tetragonal V2MnCoIr2Ga2 (space group P-4m2) by r2SCAN → interband contribution to ε2 at 0.5 eV 68, interband contribution to ε2 at 0.75 eV 38, interband contribution to ε2 at 1 eV 25, interband contribution to ε2 at 1.25 eV 21, interband contribution to ε2 at 1.5 eV 21, interband contribution to ε2 at 2 eV 18
In2Sn (space group C2/m) by r2SCAN → interband contribution to ε2 at 0.5 eV 134, interband contribution to ε2 at 0.75 eV 96, interband contribution to ε2 at 1 eV 71, interband contribution to ε2 at 1.25 eV 51, interband contribution to ε2 at 1.5 eV 38, interband contribution to ε2 at 2 eV 23
tetragonal PdAl5 (space group I4/mcm) by r2SCAN → interband contribution to ε2 at 0.5 eV 75, interband contribution to ε2 at 0.75 eV 68, interband contribution to ε2 at 1 eV 51, interband contribution to ε2 at 1.25 eV 42, interband contribution to ε2 at 1.5 eV 37, interband contribution to ε2 at 2 eV 34
monoclinic Mg3Cu4Al2 (space group C2/m) by r2SCAN → interband contribution to ε2 at 3 eV 12, interband contribution to ε2 at 5 eV 4.2
monoclinic InGa (space group P21/m) by r2SCAN → interband contribution to ε2 at 3 eV 8.5, interband contribution to ε2 at 5 eV 1.3
monoclinic Cs3Cu8Se6 (space group C2/m) by r2SCAN → interband contribution to ε2 at 3 eV 4.3, interband contribution to ε2 at 5 eV 5.7
tetragonal Sc3Ni2Ru (space group P4/mmm) by r2SCAN → interband contribution to ε2 at 3 eV 13, interband contribution to ε2 at 5 eV 12
η-carbide W4Ni2C by r2SCAN → interband contribution to ε2 at 3 eV 20, interband contribution to ε2 at 5 eV 14
BaPd12Ge6 (space group R-3m) by r2SCAN → interband contribution to ε2 at 3 eV 9.3, interband contribution to ε2 at 5 eV 6.6
monoclinic NiPd2Ga8 (space group C2/m) by r2SCAN → interband contribution to ε2 at 3 eV 13, interband contribution to ε2 at 5 eV 7.8
rhombohedral Sc8Sb3PTe4 (space group R-3m) by r2SCAN → interband contribution to ε2 at 3 eV 9.9, interband contribution to ε2 at 5 eV 8.1
Y4ZnN3 (space group P63/mmc) by r2SCAN → interband contribution to ε2 at 0.5 eV 26, interband contribution to ε2 at 0.75 eV 15, interband contribution to ε2 at 1 eV 24, interband contribution to ε2 at 1.25 eV 21, interband contribution to ε2 at 1.5 eV 7.3, interband contribution to ε2 at 2 eV 3.9
La3AlC3 (space group Pmma) by r²SCAN+rVV10 → interband contribution to ε2 at 0.5 eV 26, interband contribution to ε2 at 0.75 eV 21, interband contribution to ε2 at 1 eV 17, interband contribution to ε2 at 1.25 eV 15, interband contribution to ε2 at 1.5 eV 15, interband contribution to ε2 at 2 eV 12
hexagonal Y3Mg3Ir2Al (space group P-62m) by r2SCAN → interband contribution to ε2 at 3 eV 13, interband contribution to ε2 at 5 eV 4.7
TiNbP (space group Pnma) by r2SCAN → interband contribution to ε2 at 3 eV 16, interband contribution to ε2 at 5 eV 10
cubic Cr3Rh (space group Pm-3n) by r2SCAN → interband contribution to ε2 at 0.5 eV 110, interband contribution to ε2 at 0.75 eV 63, interband contribution to ε2 at 1 eV 50, interband contribution to ε2 at 1.25 eV 34, interband contribution to ε2 at 1.5 eV 36, interband contribution to ε2 at 2 eV 29
Hf2Au2In (space group P42/mnm) by r2SCAN → interband contribution to ε2 at 0.5 eV 31, interband contribution to ε2 at 0.75 eV 35, interband contribution to ε2 at 1 eV 42, interband contribution to ε2 at 1.25 eV 42, interband contribution to ε2 at 1.5 eV 32, interband contribution to ε2 at 2 eV 24
tetragonal Sr2MgIr3Sb4 (space group P-4m2) by r2SCAN → interband contribution to ε2 at 3 eV 7.2, interband contribution to ε2 at 5 eV 8.1
HfZrTiPd4P4 (space group Pm) by r2SCAN → interband contribution to ε2 at 3 eV 14, interband contribution to ε2 at 5 eV 8.4
orthorhombic Dy3Tl5 (space group Cmcm) by r2SCAN → interband contribution to ε2 at 3 eV 14, interband contribution to ε2 at 5 eV 7.2
tetragonal NbCuGe (space group P4/nmm) by r2SCAN → interband contribution to ε2 at 3 eV 16, interband contribution to ε2 at 5 eV 9.4
WNi9Sn2 (space group P4/mmm) by r2SCAN → interband contribution to ε2 at 3 eV 15, interband contribution to ε2 at 5 eV 8.2
rhombohedral Sc4Ru2Cu (space group R-3m) by r2SCAN → interband contribution to ε2 at 3 eV 13, interband contribution to ε2 at 5 eV 11
tetragonal MgTiPt2Bi2 (space group I-42d) by r2SCAN → interband contribution to ε2 at 0.5 eV 16, interband contribution to ε2 at 0.75 eV 15, interband contribution to ε2 at 1 eV 15, interband contribution to ε2 at 1.25 eV 19, interband contribution to ε2 at 1.5 eV 20, interband contribution to ε2 at 2 eV 20